DFT results

At the PET-OMat-S (machine-learned potential) level, LaPdNiZn (space group R3m, rhombohedral) (remark: without LO-TO splitting) shows a maximum zone-center phonon frequency (no LO-TO splitting) of 212 cm-1.
According to SCAN+rVV10, Na3ClBr2 (space group P-3m1) has a cell volume per atom of 23.9 Å³/atom.
At the r2SCAN shifted to the HSE06 gap level, TlHgVO$_{5}$ (space group C2/c, monoclinic) shows a calculated optical absorption onset relative to E$_{g}$ of 0.50 eV, a direct-transition absorption onset at α = 10 × 10⁴ cm⁻¹ of 4.10 eV, an α$_{direct}$ at λ = 589 nm of 0.00 per μm and a limiting efficiency of a 0.5-micrometre-thick solar cell based on the direct absorption spectrum of 4.6 %.
At the r2SCAN+U level, the (100) face of magnesium ferrite (MgFe$_{2}$O$_{4}$) (space group Cmcm, orthorhombic) (top layer MgFe$_{2}$O$_{4}$, then MgFe$_{2}$O$_{4}$) shows a perpendicular relaxation of the outermost magnesium atoms away from the slab's central plane of -0.20 angstrom and a perpendicular relaxation of the outermost iron atoms away from the slab's central plane of -0.11 angstrom.
According to r2SCAN with spin–orbit coupling, conduction electrons in SbAsS$_{3}$ (space group Pnma, orthorhombic) has a S at carrier concentration 1e+18 cm⁻³ and T = 300 K of -486 uV/K, a S at carrier concentration 1e+19 cm⁻³ and T = 300 K of -302 uV/K, a S at carrier concentration 1e+20 cm⁻³ and T = 300 K of -154 uV/K and a S at carrier concentration 1e+21 cm⁻³ and T = 300 K of -55 uV/K.
At the DFT (r2SCAN) level, Sc$_{2}$Cr$_{2}$Ge$_{2}$C (space group I4/mmm, tetragonal) shows a minimum Cr–C interatomic distance of 1.99 angstrom, a minimum Sc–C interatomic distance of 2.26 angstrom and a minimum Cr–Ge interatomic distance of 2.70 angstrom.
At the DFT (r2SCAN) level, Sc$_{4}$AuSnO (space group Cmcm, orthorhombic) shows a Sc 3d contribution to N(E$_{F}$) in states per eV per Sc atom of 0.82, an Au 5d contribution to N(E$_{F}$) in states per eV per Au atom of 0.058, a Sn 5s contribution to N(E$_{F}$) in states per eV per Sn atom of 0.003, a Sn 5p contribution to N(E$_{F}$) in states per eV per Sn atom of 0.093 and an O 2p contribution to N(E$_{F}$) in states per eV per O atom of 0.016.
At the DFT (r2SCAN) level, FeRhIr$_{2}$ (space group C2/m, monoclinic) shows a magnetic moment per atom of 0.00 μB/atom.
According to r2SCAN+U shifted to the HSE06 gap, Cu$_{5}$Mn$_{2}$(PO$_{4}$)$_{4}$(OH)$_{2}$ (space group P-1, triclinic) has a direct-transition absorption onset at α = 1 × 10⁴ cm⁻¹ of 3.39 eV, a calculated optical absorption onset relative to E$_{g}$ of 0.00 eV, a direct-transition absorption onset at α = 10 × 10⁴ cm⁻¹ of 3.50 eV, an α$_{direct}$ at λ = 589 nm of 0.00 per μm and a limiting efficiency of a 0.5-micrometre-thick solar cell based on the direct absorption spectrum of 1.7 %.
At the DFT (r2SCAN) level, Rb2KPuF6 (space group P21/c) shows a calculated min. direct gap of 1.42 eV.
At the MS0 level, FeAsSb (space group P2/m) shows a cell volume per atom of 17.3 Å³/atom.
At the DFT (r2SCAN) level, Ca$_{2}$PtP$_{2}$ (space group C2/m, monoclinic) shows a ΔH$_{f}$ of -1.23 eV/atom.